Calculated properties

ordered InTe₀.₅Se₀.₅ (P6̄m2, hexagonal) by r2SCAN+rVV10 -> conventional cell volume 259.7 Å³, number of atoms in the cell 8
Li2MnWO6 (R3) by r2SCANh -> conventional cell volume (hexagonal axes) 280.2 Å³, number of atoms in the cell 30